Computed values

According to r²SCAN, Mn2YSi2C (P4/mmm, tetragonal) has a permittivity at 633 nm (ε1) of 0.60 and a permittivity at 633 nm (ε2) of 18.
According to r²SCAN, BaNi8P4 (barium nickel phosphide) (I4/m, tetragonal) has a permittivity at 633 nm (ε1) of -4.4 and a permittivity at 633 nm (ε2) of 13.
At the r²SCAN level, Mg2InN (magnesium indium nitride) (R-3m, rhombohedral) shows a permittivity at 633 nm (ε1) of -7.0 and a permittivity at 633 nm (ε2) of 4.0.
According to r²SCAN, intermetallic LaPd2SnBi (P4/nmm, tetragonal) has a permittivity at 633 nm (ε1) of -0.66 and a permittivity at 633 nm (ε2) of 16.
According to r²SCAN+rVV10, KInH (potassium indium hydride) (R-3m, rhombohedral) has a permittivity at 633 nm (ε1) of 7.6 and a permittivity at 633 nm (ε2) of 9.8.
At the r²SCAN level, LiY4Se5 (lithium yttrium selenide) (I4/m, tetragonal) shows a permittivity at 633 nm (ε1) of -1.5 and a permittivity at 633 nm (ε2) of 1.7.
At the r²SCAN level, RhPd2In4 (I4/mmm) shows a permittivity at 633 nm (ε1) of 0.00 and a permittivity at 633 nm (ε2) of 8.7.
According to r²SCAN, La2Ni3Si2 (P21/c) has a permittivity at 633 nm (ε1) of 0.22 and a permittivity at 633 nm (ε2) of 19.
According to r²SCAN, intermetallic RhCu5 (Cmmm, orthorhombic) has a permittivity at 633 nm (ε1) of -12 and a permittivity at 633 nm (ε2) of 22.
At the r²SCAN level, Ni7AlP2 (nickel aluminum phosphide) (I4/mmm, tetragonal) shows a permittivity at 633 nm (ε1) of -7.3 and a permittivity at 633 nm (ε2) of 19.
At the r²SCAN level, Y2IrGa (P21/m) shows a permittivity at 633 nm (ε1) of -3.1 and a permittivity at 633 nm (ε2) of 15.
According to r²SCAN, Ba4Au3Bi (I4/mmm) has a permittivity at 633 nm (ε1) of -1.2 and a permittivity at 633 nm (ε2) of 15.
At the r²SCAN level, Ca2LaInO (P4/mmm) shows a permittivity at 633 nm (ε1) of 4.2 and a permittivity at 633 nm (ε2) of 15.
According to r²SCAN, Ti3C2 MXene (P6_3/mmc, hexagonal) has a permittivity at 633 nm (ε1) of 1.4 and a permittivity at 633 nm (ε2) of 19.
At the r²SCAN level, Ca2Pt4CuSb3 (calcium platinum copper antimonide) (P-4m2, tetragonal) shows a permittivity at 633 nm (ε1) of -3.3 and a permittivity at 633 nm (ε2) of 13.
At the r²SCAN level, Ta3Zn2N (P4132) shows a permittivity at 633 nm (ε1) of 4.8 and a permittivity at 633 nm (ε2) of 26.
According to r²SCAN, Fe8As (iron arsenide) (I4/mmm, tetragonal) has a permittivity at 633 nm (ε1) of -4.2 and a permittivity at 633 nm (ε2) of 22.
At the r²SCAN level, AlTa4C3 MAX phase shows a permittivity at 633 nm (ε1) of 12 and a permittivity at 633 nm (ε2) of 31.
At the r²SCAN level, intermetallic Y5IrAu2 (Pbam, orthorhombic) shows a permittivity at 633 nm (ε1) of -2.5 and a permittivity at 633 nm (ε2) of 15.
At the r²SCAN level, LiPrSn (P63mc) shows a permittivity at 633 nm (ε1) of 1.4 and a permittivity at 633 nm (ε2) of 18.
According to r²SCAN, In3Ga2 (C2/c) has a permittivity at 633 nm (ε1) of -36 and a permittivity at 633 nm (ε2) of 27.
According to r²SCAN, Ba3Pt2Zn9 (Immm) has a permittivity at 633 nm (ε1) of -5.8 and a permittivity at 633 nm (ε2) of 13.
According to r²SCAN, intermetallic Sc4Cu2AuZn (R-3m, rhombohedral) has a permittivity at 633 nm (ε1) of -1.9 and a permittivity at 633 nm (ε2) of 8.6.
At the r²SCAN level, ZnAl (R-3m) shows a permittivity at 633 nm (ε1) of -43 and a permittivity at 633 nm (ε2) of 35.